Simulation summary

Crystal  Symmetry  Theory  Remark  Result  experimental value
rubidium tetrafluoroaluminate  #127  the RPA on formation and cohesion (on PBEsol's orbitals)  -  energy of formation from the elements within the RPA -3.57 eV per atom; RPA cohesive energy 4.63 eV per atom  -
ScZnGa2  #123  the RPA on formation and cohesion (on PBEsol's orbitals)  -  energy of formation from the elements within the RPA -0.50 eV per atom; RPA cohesive energy 3.00 eV per atom  -
Mg4NiRh  I422  the RPA on formation and cohesion (on PBEsol's orbitals)  -  energy of formation from the elements within the RPA -0.27 eV per atom  -
LaCu2Ga2  #139  the RPA on formation and cohesion (on PBEsol's orbitals)  -  energy of formation from the elements within the RPA -0.47 eV per atom  -
α-NaAlO2  R-3m  the RPA on formation and cohesion (on PBEsol's orbitals)  -  energy of formation from the elements within the RPA -2.82 eV per atom; RPA cohesive energy 5.07 eV per atom  NaAlO2 (Pna21): formation enthalpy = -1133 kJ/mol, or -2.936 eV/atom (298 K)
CaPdSn  Pnma  the RPA on formation and cohesion (on PBEsol's orbitals)  from white Sn  energy of formation from the elements within the RPA -0.83 eV per atom  -
La2PtSi3  #191  the RPA on formation and cohesion (on PBEsol's orbitals)  -  energy of formation from the elements within the RPA -1.01 eV per atom  -